Calculations on LaFeSi (lanthanum iron silicide) [P4/nmm] with PBE yield a conventional cell volume (Z = 2) of 120.8 Å³ and a volume per atom of 20.14 Å³.

Calculations on ZnSbP [P1] with PBEsol yield a cell volume V (Z = 2) of 132.4 Å³.

With PBEsol, we obtain for intermetallic AlRe3 [Fm-3m] a cell volume V (Z = 4) of 228.9 Å³ and a volume per atom of 14.30 Å³.

Calculations on intermetallic Au6LiAg [Cmmm] with r²SCAN+D3(BJ)-ATM yield a unit cell volume of 269.0 Å³, a number of formula units Z of 2 and a volume per atom of 16.81 Å³.

With HSEsol, we obtain for K2CuNbS4 (potassium copper niobium sulfide) [Fddd] a volume of the conventional unit cell (64 atoms) of 1652 Å³ and a volume per atom of 25.81 Å³.

With r²SCAN, we obtain for Sc4CoGe8 (scandium cobalt germanide) [Pmm2] a volume of the conventional unit cell of 230.6 Å³, a number of atoms in the cell of 13 and a volume per atom of 17.74 Å³.

With PET-OMat-S (machine-learned potential), we obtain for intermetallic Ti2Nb2VFe [C2/m] a unit cell volume (Z = 2) of 195.0 Å³ and a volume per atom of 16.25 Å³.

With GFN1-xTB (tight binding), we obtain for fcc copper a unit cell volume (4 atoms) of 55.87 Å³.

With r²SCAN+U, we obtain for PbFe2F8 (lead iron fluoride) [I-42m] a cell volume of 296.6 Å³ and a number of atoms in the cell of 22.

With PBE, we obtain for YIrGe (yttrium iridium germanide) [P63/mmc] a cell volume of 117.5 Å³ and a number of formula units Z of 2.

With MACE-MPA-0 (machine-learned potential), we obtain for Ga2CdSiO6 [R3] a volume of the conventional unit cell (hexagonal axes, Z = 6) of 612.3 Å³.

With r²SCAN, we obtain for BaPoB2O6 [R-3] a volume of the unit cell (hexagonal axes, Z = 3) of 429.6 Å³.

Calculations on Li2PtH2 (lithium platinum hydride) [Immm] with r²SCAN yield a cell volume of 98.40 Å³, a number of formula units Z of 2 and a volume per atom of 9.840 Å³.

Calculations on Ag2Mn2TaS6 (silver manganese tantalum sulfide) [C2/m] with r²SCAN yield a cell volume (22 atoms) of 421.5 Å³.

Calculations on intermetallic Sr2MgAg2 [P4/mbm] with r²SCAN yield a volume of the unit cell of 297.6 Å³, a number of formula units Z of 2 and a volume per atom of 29.76 Å³.

With HSE06+D3, we obtain for Hg3AsSe4I [P63mc] a volume of the conventional unit cell of 494.5 Å³, a number of formula units Z of 2 and a volume per atom of 27.47 Å³.

With PBEsol, we obtain for Ba3Pb3Nb4S16 (barium lead niobium sulfide) [C2/m] a cell volume (Z = 2) of 1415 Å³.

With r²SCAN, we obtain for MnPd4Al3 [R-3m] a cell volume V (hexagonal axes, Z = 3) of 345.4 Å³.

Calculations on YAl [Pm-3m] with r²SCAN-L yield a volume of the conventional unit cell of 45.99 Å³ and a number of formula units Z of 1.

Calculations on ilmenite-type magnesium metastannate with SevenNet-0 (machine-learned potential) yield a unit cell volume (hexagonal axes, Z = 6) of 352.1 Å³ and a volume per atom of 11.74 Å³.

With r²SCAN+D4, we obtain for AgCuI2 (silver copper iodide) [P4/nmm] a unit cell volume (8 atoms) of 232.2 Å³.

Calculations on InB5P6 [R3] with LDA yield a cell volume (hexagonal axes) of 473.5 Å³ and a number of formula units Z of 3.

With HSE06, we obtain for SrIrCoSi2 (strontium iridium cobalt silicide) [I-4m2] a unit-cell volume (10 atoms) of 170.7 Å³.

Calculations on Li5AgAs2 (lithium silver arsenide) [P-6m2] with r²SCAN+rVV10 yield a unit cell volume (Z = 1) of 131.5 Å³.

With SOGGA11, we obtain for Au2LiSbS4 [I-4] a cell volume V (16 atoms) of 387.4 Å³ and a volume per atom of 24.21 Å³.

Calculations on Sc6YGaN8 (scandium yttrium gallium nitride) [C2] with PBEsol yield a unit-cell volume of 365.7 Å³ and a number of formula units Z of 2.

With SevenNet-0 (machine-learned potential), we obtain for K2TaNbO6 [Amm2] a volume of the unit cell of 267.6 Å³ and a number of atoms in the cell of 20.

Calculations on intermetallic CoCd3 [I4/mmm] with r²SCAN+rVV10 yield a cell volume of 143.0 Å³ and a number of atoms in the cell of 8.

With MACE-MPA-0 (machine-learned potential), we obtain for CaZn4O5 (calcium zinc oxide) [C2/m] a volume of the unit cell of 219.5 Å³ and a number of formula units Z of 2.

With r²SCAN, we obtain for Ru [Fm-3m] a unit cell volume (4 atoms) of 54.45 Å³.

Calculations on Bi2AsSe [R-3m] with r²SCAN+rVV10 yield a cell volume (hexagonal axes, Z = 3) of 325.6 Å³.

Calculations on CuHf3V8O24 (copper hafnium vanadium oxide) [P-1] with HSE06 yield a volume of the conventional unit cell of 484.6 Å³ and a number of formula units Z of 1.